DFT results

vdW-DF3-opt2 run on Sn2GeAs2 [R-3m] finished: unit-cell volume (hexagonal axes) = 359.4 Å³, number of formula units Z = 3, volume per atom = 23.96 Å³
r²SCAN run on Y4CuPSe2 [P2/m] finished: unit-cell volume = 188.2 Å³, number of formula units Z = 1
r²SCAN+rVV10 run on RbLaHgSe3 [Cmcm] finished: unit-cell volume (Z = 4) = 751.2 Å³
r²SCAN run on ZrRuSi [Pnma] finished: unit-cell volume = 193.6 Å³, number of atoms in the cell = 12
r²SCAN+rVV10 run on CsTmCoS3 [Cmcm] finished: unit-cell volume (Z = 4) = 616.3 Å³
r²SCAN+D3(BJ) run on Ga5N2As2Sb [R3m] finished: unit-cell volume (hexagonal axes, 30 atoms) = 560.8 Å³, volume per atom = 18.69 Å³
r²SCAN run on MgZrZn11 [C2/m] finished: unit-cell volume (Z = 2) = 391.8 Å³
r²SCAN run on AuGaSe2 [P42/m] finished: unit-cell volume (Z = 2) = 246.3 Å³
r²SCAN run on Sr2AlTaO6 [C2/m] (remark: doubtful) finished: unit-cell volume (Z = 2) = 236.8 Å³
r²SCAN run on BaIrRhGa5 [C2/m] finished: unit-cell volume = 645.9 Å³, number of atoms in the cell = 32, volume per atom = 20.18 Å³
rMS-RPBEl run on antiperovskite Ca3SnO [Pm-3m] finished: unit-cell volume (Z = 1) = 117.4 Å³
r²SCAN run on Cd3N2 [P-3m1] finished: unit-cell volume (5 atoms) = 76.44 Å³, volume per atom = 15.29 Å³
r²SCAN+U run on Ba7CoV6O21Cl4 [Cmcm] finished: unit-cell volume = 2629 Å³, number of formula units Z = 4
rSCAN run on L12 TiPd3 finished: unit-cell volume = 59.05 Å³, number of atoms in the cell = 4
HSE run on Pd3AuZn [C2/c] finished: unit-cell volume = 305.5 Å³, number of formula units Z = 4
r²SCAN+rVV10 run on Sc3Se3S [P-1] finished: unit-cell volume (Z = 2) = 306.9 Å³
r²SCAN+rVV10 run on ordered K0.5Li0.5SrOF2 [Cmc21] finished: unit-cell volume (40 atoms) = 598.0 Å³, volume per atom = 14.95 Å³
MS0 run on K2ThAu2Te4 [C2/m] finished: unit-cell volume (Z = 2) = 630.4 Å³, volume per atom = 35.02 Å³
r²SCAN run on La2ScAlO6 [P21/c] finished: unit-cell volume (Z = 2) = 241.6 Å³, volume per atom = 12.08 Å³
r²SCAN+rVV10 run on zinc-blende BP [F-43m] finished: unit-cell volume = 93.04 Å³, number of atoms in the cell = 8
LDA run on MgSiO2I2 [Pmm2] finished: unit-cell volume (6 atoms) = 110.1 Å³, volume per atom = 18.36 Å³
SevenNet-0 (machine-learned potential) run on ordered Hf0.5Zr0.5SiO4 [P-4m2] finished: unit-cell volume = 124.8 Å³, number of atoms in the cell = 12
r²SCAN run on WNi2Pd5 [Pbam] finished: unit-cell volume (Z = 2) = 222.1 Å³
r²SCAN+D3(BJ) run on P2O3 [Fd-3m] finished: unit-cell volume (80 atoms) = 1316 Å³